First-principles data

Within vdW-DF2, tetragonal scheelite VBiO4 is found to have an E_f of -2.24 eV atom⁻¹.
Zn2PbMgSe2S2 (No. 8) was studied in PET-OMat-S+D3(BJ) (machine-learned potential), where its E_f equals -0.75 eV atom⁻¹.
Pd2ScAl2 (No. 12) was studied in r2SCAN, where its E_f equals -0.83 eV atom⁻¹.
Within rMS-RPBEl, In5As2Sb3 (R3m) (remark: doubtful: it includes the strain energy of another functional's geometry) is found to have an E_f of -0.14 eV atom⁻¹.
Within r2SCAN, CuAuAl2 (Pmm2) is found to have an E_f of -0.24 eV atom⁻¹.
Within LAK, LaRu4P12 (Im-3) is found to have an E_f of -0.67 eV atom⁻¹.
Within r2SCAN, AuSr2Ge (No. 38) is found to have an E_f of -0.69 eV atom⁻¹.
Within r2SCAN, Ra3As2O8 (No. 166) is found to have an E_f of -2.46 eV atom⁻¹.
Within r2SCAN+D3(BJ)+SOC, In2BiSbTe6 (No. 8) (remark: doubtful: it includes the strain energy of another functional's geometry) is found to have an E_f of -0.27 eV atom⁻¹.
Ag3K3As2 (No. 166) was studied in r2SCAN+rVV10, where its E_f equals -0.43 eV atom⁻¹.
Within r2SCAN+rVV10, Cs2BaCdBiAs (Pmc21) is found to have an E_f of -0.75 eV atom⁻¹.
Within r2SCAN, ZnAu5Si (No. 123) is found to have an E_f of -0.06 eV atom⁻¹.
Within r2SCAN, τ-boride Ni20Ti3B6 is found to have an E_f of -0.43 eV atom⁻¹.
Cu2RuTa (No. 59) was studied in r2SCAN, where its E_f equals -0.08 eV atom⁻¹.
CoMn2S3 (C2) was studied in r2SCAN+rVV10, where its E_f equals -0.88 eV atom⁻¹.
Within r2SCAN+SOC, TaNb3C2As2 (P3m1) is found to have an E_f of -0.77 eV atom⁻¹.
Mn6P7O24 (No. 11) was studied in r2SCAN+U, where its E_f equals -2.43 eV atom⁻¹.
Within r2SCAN+U, FeSbO4 (No. 109) is found to have an E_f of -1.69 eV atom⁻¹.
Within PBEsol, RuTl2Cl2Br4 (No. 12) is found to have an E_f of -0.72 eV atom⁻¹.
Within r2SCAN, La2NiPdC (P4/mmm) is found to have an E_f of -0.49 eV atom⁻¹.
Mg9W12O2H2S24I4Cl12 (No. 143) was studied in r2SCAN, where its E_f equals -1.34 eV atom⁻¹.
BiBa6B3S12 (No. 14) was studied in r2SCAN+D4, where its E_f equals -1.66 eV atom⁻¹.
Within r2SCAN, Am2Mn3Sb4S12 (No. 12) is found to have an E_f of -0.93 eV atom⁻¹.
Within vdW-DF-cx, Ti2FeIr2PdZnGa (I212121) (remark: doubtful: it includes the strain energy of another functional's geometry) is found to have an E_f of -0.66 eV atom⁻¹.
HfLa2O5 (No. 15) was studied in r2SCAN, where its E_f equals -3.75 eV atom⁻¹.
Within r2SCAN+rVV10, Nb3SBr4Cl3 (P3m1) is found to have an E_f of -1.40 eV atom⁻¹.
Within HSE06+D3(BJ), Sn3TaTe8 (No. 164) (remark: doubtful: it includes the strain energy of another functional's geometry) is found to have an E_f of -0.14 eV atom⁻¹.
A random solid solution of ZrS2.25Se0.75 (No. 11) was studied in r2SCAN+rVV10, where its E_f equals -1.38 eV atom⁻¹.
Within r2SCAN+rVV10, C14H8O4 (No. 14) is found to have an E_f of -0.28 eV atom⁻¹.
Be2Ta3 (No. 127) was studied in r2SCAN+rVV10, where its E_f equals -0.20 eV atom⁻¹.
Within r2SCAN, Zn11AgCa (No. 12) is found to have an E_f of -0.14 eV atom⁻¹.
MoTa2SeS5 (No. 8) was studied in r2SCAN+rVV10, where its E_f equals -1.08 eV atom⁻¹.